Calculated properties

When the (110) facet of FeLuNO (P4/mmm) (d_slab = 9.2 Å) is calculated with GGA-PBEsol, the mean distance to the nearest neighbour is 2.147 Å, the distance between the film's outermost nuclei is 7.060 Å and the shortest distance between two atoms is 2.139 Å.